First-principles data

DFT-HSE06 run on Ba₂AlGa₃Te₈ [P4̄2m] finished: unit cell volume = 499.0 Å³, number of formula units Z = 1
r2SCAN+SOC run on V₆GaSb [Pm3̄] finished: unit cell volume = 113.4 Å³, number of formula units Z = 1
SOGGA run on In₂Al₃As₄Sb [Cm] finished: unit cell volume (20 atoms) = 515.8 Å³
r2SCAN+U run on rhombohedral LaFeO₃ finished: unit cell volume (hexagonal axes) = 364.8 Å³, number of atoms in the cell = 30, volume per atom = 12.16 Å³
BEEF-vdW run on LaRhGa₄Si₂ [P4/mmm] finished: unit cell volume (Z = 1) = 150.9 Å³, volume per atom = 18.86 Å³
DFT-PBE run on CoAl [P6₃/mmc] finished: unit cell volume (4 atoms) = 49.51 Å³, volume per atom = 12.38 Å³
DFT-r2SCAN run on Cd₂Mg₅Te₇ [R3m] finished: unit cell volume (hexagonal axes, Z = 3) = 1436 Å³
DFT-HSE06 run on tetragonal As₂O₅ finished: unit cell volume (28 atoms) = 343.0 Å³